Simulation summary

T′-phase La₂CuO₄ (101) surface, CuO termination above O and, on the other side, O termination above La | r²SCAN | mean surface energy 0.99 J/m² | mean tensile surface stress averaged over directions 1.6 N/m
LaY₂Pd₂AgIn₃ (Amm2, orthorhombic) | r²SCAN | permittivity at 633 nm (ε1) 0.20 | permittivity at 633 nm (ε2) 20
Sb₅BP₆ (C2/m, monoclinic) | TM | density of states within about 0.4 eV of the Fermi level 0.224 states/eV per atom
PrNd₄N₅ (I4, tetragonal) | r²SCAN | electron mass (in the ab plane) 0.079 m_e | electron mass (along c) 1.3 m_e
Ca₃Ni₂Si₄ (C2/m, monoclinic) | r²SCAN | unscreened plasma energy of free electrons 4.01 eV | least unscreened plasma energy over polarisations 1.35 eV | lowest plasmon 14.01 eV | plasmonic quality −ε1/ε2 at 633 nm 0.08 | sunlight absorbed by an opaque piece 49 %
AgCu₂PSe₄ (I4̄2m, tetragonal), Va_Se defect, at the allowed chemical potentials that minimize its formation energy | r2SCAN with HSE06 band edges (remark: further charges may be stable) | formation energy with Fermi level in mid gap 1.24 eV
Mg2Pb4Se5Te (P3m1) | HISS | calculated band gap 1.5 eV
CsBaMnO₄ (Pnma, orthorhombic) | r2SCAN+U | electron effective mass 3.50 electron masses
BaGa₂Sb₂ (201) surface (Pnma, orthorhombic), Sb termination above Ba and Ga | r2SCAN+rVV10 | outer atoms move out from slab middle (Sb) 0.10 Å
Zn₂GaSbO₆ (R3, rhombohedral) | r²SCAN | elastic constant (C15) 10.5 GPa
Sr₃CaO₄ (Pm3̄m, cubic), p-type carriers | HSE06+SOC | Seebeck coefficient at 600 K (doping 1e+18 per cm³) 820 μV/K | Seebeck coefficient at 600 K (doping 1e+19 per cm³) 622 μV/K | Seebeck coefficient at 600 K (doping 1e+20 per cm³) 426 μV/K | Seebeck coefficient at 600 K (doping 1e+21 per cm³) 245 μV/K
SrPdSn₂ (R3̄m, rhombohedral) | r²SCAN | elastic constant (C11) 118 GPa | elastic constant (C12) 47.7 GPa | elastic constant (C13) 35.5 GPa | elastic constant (C33) 62.7 GPa | elastic constant (C44) 31.8 GPa | elastic constant (C14) 19.2 GPa
BaMgSbH (P3m1, trigonal) | r2SCAN+rVV10 | hole mass (in the ab plane) 0.51 m_e | hole mass (along c) 1.8 m_e
SrTiTeO₆ (P312, trigonal) | r²SCAN | powder d 2.50 pm/V | largest d with pump and harmonic polarised alike 3.62 pm/V | Miller ratio 0.121 pm/V
I-Cu2WS4 (I-42m), at 300 K | r2SCAN+rVV10 | lattice thermal conductivity 7.2 W/(m K) | isotopically pure lattice thermal conductivity 7.3 W/(m K) | lattice thermal conductivity in 100 nm grains 4.5 W/(m K) | lattice thermal diffusivity 4.1 mm²/s | isochoric heat capacity 1.75 MJ/(m³ K) | heat capacity weighted anharmonic linewidth percent of frequency 1.5
amorphous Si81Al12B7 oxide | r2SCAN+rVV10 (remark: a learned potential made the glass; the cells have voids) | electronic dielectric constant 2.13 | static dielectric constant 3.91
Ag₃Sn₂Ge₃P₆ (I4̄3m, cubic), Se_P defect, at the allowed chemical potentials that minimize its formation energy | r2SCAN with HSE06 band edges (remark: further charges may be stable) | formation energy with Fermi level at valence band top (charge +1) 0.99 eV | formation energy with Fermi level at valence band top (charge -1) 1.87 eV
BaSiN₂ (Cmce, orthorhombic), p-type carriers | HSE06+SOC | highest power factor over relaxation time (300 K) 13 ×10¹⁰ W/(m K² s) | highest power factor over relaxation time (600 K) 30 ×10¹⁰ W/(m K² s) | highest power factor over relaxation time (900 K) 44 ×10¹⁰ W/(m K² s)
BiCoSeO6 (P-31c), at 300 K | r2SCAN+U | cubic forces at classical thermal displacements percent of harmonic 12 | four phonon percent of heat carrying phonons scattering 8 | tunnelling percent of conductivity 5
CaScIn₂ (Fm3̄m, cubic) | r²SCAN | colour CIELAB (L*) 80 | colour CIELAB (a*) -2 | colour CIELAB (b*) -2 | colour CIELAB (C*) 3
KNa₃TcO₅ (C2/m, monoclinic) | r²SCAN | distance to the next valence band of its spin 0.00 eV
TlCuPSe₃ (P2₁/c, monoclinic) | r²SCAN | calculated band gap 1.4 eV
BaSrCu₂Se₂F₂ (P4mm, tetragonal) | r²SCAN | gap slope with pressure 78.7 meV/GPa | calculated gap slope with log volume -4.94 eV | calculated least direct gap slope with log volume -4.94 eV | hydrostatic bulk modulus 62.7 GPa
Pd₅Cu₄Au (P4/mmm, tetragonal) | r²SCAN | mean Bader charge (Pd) -0.19 e | mean Bader charge (Cu) 0.26 e | mean Bader charge (Au) -0.11 e